r2SCAN+rVV10 run on BaMn₂O₄ (P2₁/c) finished: formation energy = -2.47 eV per atom
r2SCAN+rVV10 run on Cu₂ZrSe₃ (P2₁/m) finished: formation energy = -0.83 eV per atom
MS2 run on CoPt₃ (Pm3̄m) finished: formation energy = -0.17 eV per atom
r2SCAN+rVV10 run on BaMg₂Bi₂ (I4/mmm) finished: formation energy = -0.77 eV per atom
LDA run on C₁₈H₁₀Te₂ (P2₁/c) finished: formation energy = 0.12 eV per atom
r2SCAN+rVV10 run on Ca₃Sn₂S₇ (Ima2) finished: formation energy = -1.45 eV per atom
HSE06 run on Sc₂OsAu (P4/mmm) finished: formation energy = -0.76 eV per atom
PBE+D3 run on melonite (nickel ditelluride) (remark: D3 may have made this false) finished: formation energy = -0.26 eV per atom; vs experiment: formation enthalpy -21 kcal/mol (298 K)
r2SCAN run on Cr3Ir2Au2 (I4/mmm) finished: formation energy = -0.15 eV per atom
r2SCAN run on Pt₃Sb (P6₃/mmc) finished: formation energy = -0.09 eV per atom
r2SCAN run on Ca3AlO (Pm-3m) finished: formation energy = -1.40 eV per atom
MACE-MPA-0 (machine-learned potential) run on YMo₂B₆ (P6/mmm) finished: formation energy = -0.43 eV per atom
r2SCAN run on MoCoP2 (Pnma) finished: formation energy = -0.59 eV per atom
r2SCAN run on NaAg₂RhF₆ (R3̄) finished: formation energy = -1.84 eV per atom
r2SCAN run on Sr₆CoRuSi (P6₃/mmc) finished: formation energy = -0.10 eV per atom
r2SCAN+rVV10 run on MgSnP (C2/m) finished: formation energy = -0.38 eV per atom